Simulation summary

Mn5Co4LiSi10N20 [I-4] by r²SCAN → volume 10.2 Å³ per atom
AuPdScY [F-43m] by r²SCAN → volume 20.5 Å³ per atom
LuSb2O4Cl [P4/mmm] by LAK → volume 15.9 Å³ per atom
Ga3Cu2 [P-3m1], [0001] axis strained uniaxially by +0.75% by PET-OMAD-S (machine-learned potential) → volume 14.9 Å³ per atom
Th3CaN4 [Pm-3m] by r²SCAN → volume 16.8 Å³ per atom
Si7C [Pmm2], [100] axis strained uniaxially by -1.6% by HSE03 → volume 17.0 Å³ per atom
Cu4Pt5Pd [P4/mmm] by r²SCAN → volume 13.8 Å³ per atom
AlCo5 [P-62m] by r²SCAN (remark: doubtful) → volume 11.1 Å³ per atom
NaHAt [P-1] by r2SCAN+rVV10 → volume 29.6 Å³ per atom
AlMgCaPN4 [Pc] by r²SCAN → volume 11.8 Å³ per atom
In2Al3P2As3 [C2] by PET-OMAD-S (machine-learned potential) → volume 23.7 Å³ per atom
MoRh3Al2 [P4/mmm] by r²SCAN → volume 13.6 Å³ per atom
Fe3Ac2Si4 [Cmcm] by r²SCAN → volume 19.1 Å³ per atom
RhRuMnGe [F-43m], biaxially strained by -3% in the (001) plane by DFT-LDA → volume 12.7 Å³ per atom
ZnPtPdTe6 [P312] by GGA-PBEsol → volume 24.3 Å³ per atom
HfZnN2 [P3m1] by GGA-PBEsol → volume 11.9 Å³ per atom
Ag2NOF7 [P1] by r2SCAN+rVV10 → volume 14.5 Å³ per atom
MnGe2Se4 [Pnma] by r²SCAN → volume 25.5 Å³ per atom
USrBr6 [C2/c] by r2SCAN+rVV10 → volume 37.7 Å³ per atom
RhMo3V4 [Pmmm] by r²SCAN → volume 14.1 Å³ per atom
AlPtF6 [C2/m] by r2SCAN+rVV10 → volume 12.0 Å³ per atom
ilmenite-type SnMgO3 [R-3] by r²SCAN → volume 11.3 Å³ per atom
Sc3Ga2Al6Ge [C2/m] by r²SCAN → volume 16.9 Å³ per atom
CoHf4Si [P4/mcc] by r²SCAN → volume 18.2 Å³ per atom
Sn2Pb3CdS6 [Pm], external pressure of 3 GPa by GAM → volume 25.9 Å³ per atom
Ta4W [R-3m], -1.5% uniaxial strain along [11-20] by SOGGA → volume 17.1 Å³ per atom
Hg3ZnS4 [P-43m] by GGA-PBEsol → volume 23.8 Å³ per atom
Ta2WRu [F-43m] by DFT-LDA → volume 15.5 Å³ per atom
HfB [Cmcm] by r²SCAN → volume 12.9 Å³ per atom
Pd2MnGe [Cmcm] by MACE-MPA-0 (machine-learned potential) → volume 15.3 Å³ per atom
Sn2Mg2Sb3N [C2] by r²SCAN → volume 27.7 Å³ per atom
NaLaFeWO6 [P21] by r2SCAN+U → volume 12.3 Å³ per atom